* CoPdAl2 intermetallic (P4/mmm): r2SCAN + spin-orbit coupling total spin magnetisation (μ₀M_spin) 0.20 T
* lanthanum cobalt boride (LaCo12B6) (R-3m): r2SCAN + spin-orbit coupling total spin magnetisation (μ₀M_spin) 0.59 T [measured: saturation moment per atom 0.285 μB (4 K, at 2 T)]